We ran r2SCAN+rVV10 on BSeS [P-1, no. 2] and found that its density of states effective mass for electrons is 5.2 m0, its conduction-band effective DOS at room temperature is 2.9e+20 cm⁻³, its energy separation between the two lowest conduction bands is 0.32 eV, its mh is 0.87 m0, its hole density-of-states effective mass is 1.6 m0 and its effective density of states in the valence band at room temperature is 5.3e+19 cm⁻³.

When Nd3SbO7 [Cmcm] is calculated with HSE06 (remark: 4f levels left out), the theoretical bandgap energy is 4.5 eV.